compound, space group, case, functional, remark, result
ReBrCl6, C2/c, -, r2SCAN+rVV10, -, energy above hull 47 meV/atom; cohesive energy 2.83 eV/atom; density 3.75 g/cm³; formation energy with spin-orbit coupling -0.658 eV/atom
tetragonal CaNiRhAs2, "P4/nmm, No. 129", -, r2SCAN, -, absorption of a small sphere in water (400 to 700 nm) 22 μm²/μm³; absorption of a small sphere in water (700 to 1350 nm) 6.1 μm²/μm³
tetragonal Fe2CrCSn, "P4/mmm, No. 123", -, PBEsol, -, lowest optical phonon at the zone centre (negative if imaginary) 103.3 cm⁻¹
tetragonal Sr8GaRh3O16, "I-42m, No. 121", -, r2SCAN, -, net moment 0.00 μB/atom
cubic Rb2NaMoF6, "Fm-3m, No. 225", "(100) face, a half-occupied layer of Rb termination above F, from the bulk band edges", HSE06, -, surface electron affinity -0.61 eV
SrCa2Al2As4, C2/m, -, PET-OMat-S (machine-learned potential), -, lowest optical phonon at the zone centre (negative if imaginary) 79.50 cm⁻¹
HfSiO4, I41/amd, N on O's site next to Y on Hf's site, r2SCAN, N_O–Y_Hf(+4) may not be converged; the host may rearrange around N_O–Y_Hf(+1); the host may rearrange around N_O–Y_Hf(+4), transition level above valence band (+4/+1) 0.32 eV
tetragonal In2AlNAs2, "I-4m2, No. 119", +0.5% biaxial strain in the (001) plane, r2SCAN, -, lowest optical phonon at the zone centre (negative if imaginary) 73.04 cm⁻¹
triclinic Cd3(BO3)2, "P-1, No. 2", -, r2SCAN, -, elastic constant (C45) -8.9 GPa; elastic constant (C46) -5.0 GPa; elastic constant (C56) 4.7 GPa
monoclinic Hg2Ge2AsP3, "C2, No. 5", -, r2SCAN, -, nearest neighbours (Ge–P) 2.34 Å; nearest neighbours (Ge–As) 2.43 Å; nearest neighbours (Hg–P) 2.54 Å
monoclinic CrRhPt, "C2/m, No. 12", -, r2SCAN, -, nearest neighbours (Cr–Rh) 2.62 Å; nearest neighbours (Cr–Pt) 2.65 Å
triclinic Ag2InGaSeS3, "P1, No. 1", -, r2SCAN, -, density 5.01 g/cm³; energy above competing phases 9 meV/atom; cohesive energy 3.37 eV/atom
amorphous Al2O3, -, "Se replacing O, mean over sites", HSE06, this method failed its lab check; a learned potential made the glass, effective correlation energy U (charge +1) -0.30 eV
tetragonal Sn5SbTe4, "I4/m, No. 87", -, r2SCAN+rVV10, -, interband ε2 (0.5 eV) 27; interband ε2 (0.75 eV) 12; interband ε2 (1 eV) 22; interband ε2 (1.25 eV) 50; interband ε2 (1.5 eV) 92; interband ε2 (2 eV) 34
monoclinic SrCrSeO6, "C2, No. 5", -, r2SCAN and HSE06, signs depend on the cell's orientation, piezoelectric strain coefficient (d34) 3.7 pC/N; piezoelectric strain coefficient (d36) 2.9 pC/N
GaS monolayer supported on Pd (110), -, -, r2SCAN+rVV10, -, unrelaxed work of separation 1.283 J/m²; spacing 2.071 Å; work function of the contact 4.769 eV
tetragonal Mo4VRu, "P4/mmm, No. 123", -, SevenNet-0 (machine-learned potential), -, lowest optical phonon at the zone centre (negative if imaginary) 74.87 cm⁻¹
cubic ScZrRu2, "Fm-3m, No. 225", -, r2SCAN, "metallic, and in good metals electrons carry most of the heat", electronic thermal conductivity by Wiedemann Franz at 300 K 170 W/(m K); bulk over shear modulus 2.14; longitudinal sound speed 5.86 km/s; transverse sound speed 3.14 km/s; mean sound speed 3.51 km/s; Debye temperature 408 K; minimum lattice thermal conductivity 1.0 W/(m K)
orthorhombic Lu2(HPO3)3, "Pnma, No. 62", -, r2SCAN, -, volume 10.8 Å³/atom
tetragonal Sc2ZrZnN, "P4/mmm, No. 123", -, r2SCAN, -, quadrupole coupling size (Zr) 70.4 MHz; highest NQR line (Zr) 21.1 MHz; field gradient Vzz (Zn) 0.94 ×10²¹ V/m²; field gradient's asymmetry (Zn) 0.00; quadrupole coupling size (Zn) 2.77 MHz; highest NQR line (Zn) 0.830 MHz
monoclinic La2Y3S4, "C2/m, No. 12", -, r2SCAN, -, "band centre from the Fermi level (filled shells, S 3p) -5.15 eV"
delta′-SrSiO3, -, "Li replacing Sr, site 4e at 0.22 0.1 0.13", r2SCAN with HSE06 band edges, further charges may be stable, unpaired electrons (charge 0) 1; unpaired electrons (charge -1) 0.00
CsGeSbBr6, P312, on the lattice of CsSnSbBr6, PBEsol, -, lowest optical phonon at the zone centre (negative if imaginary) -47.77 cm⁻¹; mean electronic relative permittivity 3.817; long-wavelength refractive index (mean over directions) 1.954
LaCoIrGe2, I-4m2, -, r2SCAN, -, resistivity times mean free path along worst axis 19.6 ×10⁻¹⁶ Ω m²